DFT results

Mo4S3Te5 (space group Cm, No. 8) | r²SCAN+rVV10 | cell volume V 548.0 Å³ | number of formula units Z 2
Ga2Al3As5 (space group I-4m2, No. 119) | revPBE+D3(BJ) | cell volume V (20 atoms) 447.4 Å³ | volume per atom 22.37 Å³